Ga2Al2N2AsP (space group P2, monoclinic); GGA-PBE; unit cell volume: 128.2 Å³; number of atoms in the cell: 8; volume per atom: 16.03 Å³
PtNi (space group R-3m, rhombohedral); GGA-PBEsol; volume of the conventional unit cell (hexagonal axes): 78.02 Å³; number of atoms in the cell: 6
MgCo2RuC (space group P4/mmm, tetragonal); r²SCAN; unit cell volume: 58.25 Å³; number of atoms in the cell: 5; volume per atom: 11.65 Å³
Ga2TeS (space group R-3m, rhombohedral); DFT-LDA; volume of the conventional unit cell (hexagonal axes): 249.5 Å³; number of formula units Z: 3
MoNi3Ga2 (space group P4/mmm, tetragonal); MACE-MPA-0 (machine-learned potential); unit cell volume: 75.65 Å³; number of formula units Z: 1
Ta2Pt (space group I4/mmm, tetragonal); revTPSS; unit cell volume (6 atoms): 99.81 Å³
Sc2Rh4CuPtB2 (space group I4/mmm, tetragonal); r²SCAN; unit cell volume (20 atoms): 274.6 Å³
antimony (space group R-3m, rhombohedral); rev-vdW-DF2; cell volume V (hexagonal axes): 89.05 Å³; number of atoms in the cell: 3; volume per atom: 29.68 Å³
RaCoO3 (space group P6_3/mmc, hexagonal); r2SCAN+U; unit-cell volume: 140.2 Å³; number of atoms in the cell: 10
ZrPtSi2 (space group R-3m); PET-OMat-S (machine-learned potential); volume of the unit cell (hexagonal axes, Z = 3): 200.4 Å³
antifluorite Li2Te (space group Fm-3m); GGA-PBE; unit cell volume: 276.6 Å³; number of atoms in the cell: 12
Co5Si3 (space group P6_3/mcm, hexagonal); r²SCAN; cell volume (Z = 2): 174.6 Å³
gallium(III) bromide (space group P2_1/c, monoclinic); BLYP (remark: it relaxed far from the starting structure); unit cell volume (Z = 4): 2751 Å³; volume per atom: 171.9 Å³
InGa2N3 (space group Cmc2_1, orthorhombic); GFN1-xTB (tight binding); unit cell volume (Z = 4): 339.7 Å³
Pd2SO (space group Fmmm, orthorhombic); SCAN+rVV10; volume of the conventional unit cell: 485.9 Å³; number of formula units Z: 8; volume per atom: 15.18 Å³
VMo2 (space group I4/mmm, tetragonal); GGA-PBEsol; cell volume V (6 atoms): 86.63 Å³; volume per atom: 14.44 Å³
AgCuSnSe3 (space group Cm, monoclinic); GGA-PBEsol; cell volume V (Z = 2): 297.5 Å³
K3AuTe (space group Cmcm, orthorhombic); r²SCAN; unit cell volume (Z = 4): 799.6 Å³
ordered Si0.5Ge0.5N (space group Pmn2_1, orthorhombic); GGA-PBEsol; unit cell volume: 109.2 Å³; number of atoms in the cell: 8
Cd2Mn3O8 (space group C2/m, monoclinic); r2SCAN+U; unit-cell volume: 293.3 Å³; number of formula units Z: 2
GaAl2P3 (space group C222, orthorhombic); GGA-PBEsol; unit cell volume (24 atoms): 488.6 Å³
MnMoO6 (space group Pc, monoclinic); r²SCAN; unit-cell volume (16 atoms): 188.5 Å³; volume per atom: 11.78 Å³
Bi2Sn3Sb6 (space group R3m, rhombohedral); MACE-MPA-0 (machine-learned potential); unit cell volume (hexagonal axes, Z = 3): 1042 Å³
Pd2PtCu4 (space group R-3m, rhombohedral); r²SCAN; unit cell volume (hexagonal axes): 277.2 Å³; number of atoms in the cell: 21
Ba2ZnH6 (space group I4/mmm, tetragonal); PET-MAD-S 1.6 (machine-learned potential); unit cell volume: 244.0 Å³; number of formula units Z: 2
Sc3Y2N5 (space group I4/mmm, tetragonal); GGA-PBEsol; conventional cell volume: 250.7 Å³; number of atoms in the cell: 20
GaAlNP (space group P3m1, trigonal); PBE+D3; unit cell volume (8 atoms): 126.8 Å³
KCu2Au3 (space group P6/mmm, hexagonal); r2SCAN+rVV10; unit cell volume (Z = 1): 112.4 Å³
Sc2BiSb (space group R-3m, rhombohedral); r²SCAN; volume of the unit cell (hexagonal axes, 12 atoms): 315.4 Å³
Sr2ZrTiO6 (space group P4mm, tetragonal); rigid-ion Morse (force field) (remark: doubtful); unit cell volume: 133.1 Å³; number of formula units Z: 1
Cu2ZnGeTe2Se2 (space group Fmm2); GGA-PBEsol; unit cell volume (Z = 4): 767.4 Å³; volume per atom: 23.98 Å³
ordered AlAs0.75Sb0.25 (space group Amm2, orthorhombic); GGA-PBE; volume of the conventional unit cell (16 atoms): 402.2 Å³